Computed values

[HSE] Ga4N2AsSb (Pmm2): unit cell volume = 147.3 Å³, number of formula units Z = 1
[r²SCAN] Cs2CuBeF6 (P21/m): cell volume V = 350.2 Å³, number of atoms in the cell = 20, volume per atom = 17.51 Å³
[GGA-PBE] NaCuTe (P4/nmm): volume of the conventional unit cell = 139.0 Å³, number of atoms in the cell = 6, volume per atom = 23.17 Å³
[r²SCAN] Ti3Mo3C2N4 (P-3m1): volume of the conventional unit cell (12 atoms) = 121.9 Å³
[PET-MAD-S 1.6 (machine-learned potential)] Cd2AsI (R-3m): conventional cell volume (hexagonal axes, 12 atoms) = 323.1 Å³, volume per atom = 26.93 Å³
[r²SCAN+rVV10] W2NCl9 (P21/c): volume of the conventional unit cell = 1183 Å³, number of atoms in the cell = 48, volume per atom = 24.65 Å³
[r²SCAN] ZrNiCuIn (F-43m): volume of the conventional unit cell = 253.0 Å³, number of formula units Z = 4, volume per atom = 15.81 Å³
[r²SCAN+rVV10] Ca2(O2)F2 (C2/c): conventional cell volume (Z = 4) = 310.1 Å³
[r²SCAN+rVV10] MgSnSe (P4/nmm): cell volume (Z = 26) = 1777 Å³
[r²SCAN] Hf2RhAuSn2 (P-4m2): conventional cell volume (6 atoms) = 128.6 Å³
[r²SCAN] K2MgPbTe4 (I-42m): volume of the conventional unit cell = 564.6 Å³, number of atoms in the cell = 16
[PBE0] MgHgZn2Te4 (P3m1): volume of the unit cell = 253.4 Å³, number of formula units Z = 1
[GGA-PBEsol] BaCaSnO4 (Cmc21): conventional cell volume = 420.3 Å³, number of formula units Z = 4
[r²SCAN] Li4MgGa2SnO8 (P43): conventional cell volume (Z = 4) = 594.6 Å³
[GGA-PBE] zincblende MgO: unit cell volume (8 atoms) = 100.1 Å³
[GGA-PBEsol] ZrTiO4 (P2/c): volume of the conventional unit cell (12 atoms) = 153.0 Å³